Computed values

According to N12, C₆H₇N₃O₃ (P2₁/c, monoclinic) (remark: doubtful) has a mean electron mass of 4.92 electron masses.

According to r2SCAN, cesium periodate (Pnma, orthorhombic) has a bulk modulus of 17 GPa.

According to r2SCAN+U, Sr₂ZrMoO₆ (P2₁/c, monoclinic) has a volume of 13.4 Å³ per atom.

According to r2SCAN, Li₂Cu₄S₃ (C2/m, monoclinic) has an energy above hull of 29 meV/atom, a cohesive energy of 3.69 eV/atom and a density of 4.40 g/cm³.

At the r2SCAN+rVV10 level, C2H7O8P2Yb (P-1) shows a gap slope with pressure of 13.3 meV/GPa, a theoretical gap slope with log volume of -0.39 eV, a theoretical least direct gap slope with log volume of -0.40 eV, a log moment slope with log volume of 0.01 and a hydrostatic bulk modulus of 29.0 GPa.

At the HSE06 level, In₂ZrI₄Cl₂ (C2/m, monoclinic) shows a theoretical band gap of 2.23 eV.

At the a dielectric-dependent hybrid + spin-orbit coupling level, the potassium tantalate/KTa₀.₂₅Nb₀.₇₅O₃ heterojunction on a (001) GdScO₃ substrate shows a hole barrier from the first layer into the second of -0.151 eV, a theoretical first layer's gap of 3.798 eV and a theoretical second layer's gap of 3.056 eV.

At the r2SCAN+rVV10 level, Ba2AsSe5 (Cm) shows a quadrupole coupling size (As) of 69.6 MHz and a highest NQR line (As) of 36.0 MHz.

According to r2SCAN, Nd3WO6(BO3) (P63) (at 600 K) has a frequency below which heat is carried (50%) of 47 cm-1 and a frequency below which heat is carried (90%) of 174 cm-1.

According to r2SCAN+rVV10 with HSE06 band edges, Pm-3m SrZrO3(100) on P4/nmm Bi2OS2(001) has a valence offset (film less substrate) of -1.04 eV.

At the MACE-MPA-0 (machine-learned potential) level, Ca₂Cu₂Zn (Immm, orthorhombic) shows an energy of formation of -0.20 eV per atom.

According to r2SCAN+U, CuMn₄O₈ (C2/m, monoclinic) has a shear modulus of 49.2 GPa, a Young's modulus of 121 GPa, a Poisson ratio of 0.23, a density of 4.51 g/cm³, a hydrostatic bulk modulus of 60.6 GPa and a universal anisotropy index of 5.3.

At the r2SCAN+rVV10 level, phosphoric acid (P2₁/c, monoclinic) shows an energy of formation of -1.64 eV per atom. When it is measured, the formation enthalpy is -1279 kJ/mol (monoclinic).

According to r2SCAN, La₂GeRuO₈ (C2, monoclinic) (remark: has imaginary modes; without LO-TO splitting) has a top optical phonon of 791 cm⁻¹.

According to r2SCAN+rVV10 with HSE06 band edges, substitutional tin on the indium site in AgCd₂InSe₄ (I-42m, tetragonal) has a transition level above valence band (+1/0) of 1.18 eV and a transition level below conduction band (+1/0) of 0.01 eV.

According to r2SCAN+rVV10 with HSE06 band edges, Cu₃Sn(100) [Pmmn] on a tungsten diselenide (0001) [P6₃/mmc] substrate (remark: this method failed a lab check: a barrier's change between two metals on one substrate) has an electron barrier of 0.48 eV and a hole barrier of 0.93 eV.

According to r2SCAN+rVV10, SrAg₂PbCl₆ (R-3, rhombohedral) has a field gradient Vzz (Pb) of -6.11 ×10²¹ V/m², a field gradient's asymmetry (Pb) of 0.00, a field gradient Vzz (Cl) of 5.14 ×10²¹ V/m², a field gradient's asymmetry (Cl) of 0.06, a quadrupole coupling size (Cl) of 10.2 MHz and a highest NQR line (Cl) of 5.08 MHz.

According to r2SCAN, TaSbO₄ (Cmc2₁, orthorhombic) has an energy above hull of 57 meV/atom, a cohesive energy of 6.01 eV/atom, a density of 7.34 g/cm³ and a formation energy with spin-orbit coupling of -2.356 eV/atom. In experiments on TaSbO4 (stibiotantalite, Pna21), the density is 7.46 g/cm³.

According to r2SCAN+rVV10, indium bismuthide (P4/nmm, tetragonal) has a net moment of 0.00 μB per atom.

At the r2SCAN level, P₃Te₂O₁₂ (R-3, rhombohedral) shows an electrons per atom (filled shells, O 2p) of 4.9 and a band centre from the valence band top (filled shells, O 2p) of -4.10 eV.

According to EAM (force field), WCo₃Al₂ (P4/mmm, tetragonal) (+1.5% (001) biaxial strain) (remark: doubtful: it relaxed to a cell whose proportions differ from the given one's by over 8%) has a lowest optical phonon at the zone centre (negative if imaginary) of 89.30 cm⁻¹.

At the r2SCAN+rVV10 level, Rb₂AgBaCl₅ (Cmc2₁, orthorhombic) shows an energy above hull of 46 meV/atom, a cohesive energy of 3.65 eV/atom and a density of 3.58 g/cm³.

At the r2SCAN level, CsLi₆IrO₆ (R-3m, rhombohedral) shows an energy of formation of -1.72 eV per atom.

At the r2SCAN level, magnesium thiochromite (Fd-3m, cubic) shows a rms displacement along one axis at 298 K (Mg) of 0.091 Å, a rms displacement along one axis at 298 K (Cr) of 0.077 Å and a rms displacement along one axis at 298 K (S) of 0.083 Å.